monoclinic CI4 (C2/c) was studied in r2SCAN+D3(BJ), where its mean distance from the I site to its first shell of neighbours equals 2.179 Å.